First-principles data

At the DFT-r2SCAN level, monoclinic Ba$_2$Gd$_2$Si$_4$O$_{13}$ in C2/c, monoclinic (for T = 300 K) shows a median free path (heat carriers) of 34 nm, a median speed (heat carriers) of 2.5 km/s and a median lifetime (heat carriers) of 13 ps.
According to DFT-r2SCAN, tetragonal SrCa$_2$LaCo intermetallic in P4/mmm, tetragonal has a density of 3.31 g/cm³.
According to r²SCAN+rVV10, tetragonal Ba$_7$AgSb$_2$O$_2$ in I4/mmm, tetragonal has a mean Bader basin volume (Ba) of 29.8 Å³, a mean Bader basin volume (Ag) of 50.6 Å³, a mean Bader basin volume (Sb) of 59.0 Å³ and a mean Bader basin volume (O) of 16.5 Å³.
According to DFT-PBEsol, GaAl4As5 in Imm2 (remark: without LO-TO splitting) has a highest zone-center phonon frequency of 361 cm⁻¹.
At the DFT-r2SCAN level, orthorhombic VIr$_2$Pt intermetallic in Ama2, orthorhombic shows a states at Fermi level with spin-orbit coupling of 0.65 per eV per atom and a cohesive energy with spin-orbit coupling of 6.13 eV/atom.
According to r²SCAN+D3(BJ), Cu3AsS3Se in Cm has a density of states within about 0.2 eV of the Fermi level of 0.110 states/eV per atom.
At the DFT-r2SCAN level, CaY3Au2 in Pmc21 shows a reflectance (450 nm) of 42 %, a reflectance (550 nm) of 47 %, a reflectance (633 nm) of 52 % and a reflectance (650 nm) of 53 %.
At the r²SCAN+rVV10 level, cubic TaN(100) with a hexagonal Tc(10-10) overlayer, fit 2 shows a work of separation of 3.54 J/m², a shortest distance across of 2.23 Å and a contact potential of 1.49 eV.
At the r²SCAN+rVV10 level, the (103) surface plane of tetragonal La$_2$Te (lanthanum telluride) in I4/mmm, tetragonal (terminated by half a layer of La, with Te beneath) shows a tensile surface stress averaged over directions of 1.2 N/m.
According to DFT-r2SCAN, tetragonal Cu$_4$Zn$_3$Al intermetallic in I4/mmm, tetragonal has a bulk modulus of 135 GPa.
At the DFT-r2SCAN level, a random alloy of (Ag$_{0.9}$Cu$_{0.1}$)$_2$ZnSnS$_4$ in I-42m, tetragonal shows a mixing energy of 3.8 meV/atom, an interaction parameter of 0.170 eV per shared site, a density of 4.77 g/cm³ and a volume above Vegard's law of -0.1 %.
At the r²SCAN with HSE06 band edges level, Zn on Al's site in alpha-Al2O3 in R-3c (remark: further charges may be stable) shows a transition level above valence band (0/-1) of 2.04 eV and a transition level below conduction band (0/-1) of 6.05 eV.